DFT results

Crystal; Space group; Case; Functional; Surface electron affinity [eV]
ZrAg2Te3 (100); C2/m; terminated by Ag over Te, from the bulk band edges; hybrid DFT (HSE06); 3.97
MnMg2BiO6 (2-1-13); R3; terminated by Bi over 2 O, from the bulk band edges; DFT (r2SCAN); 4.02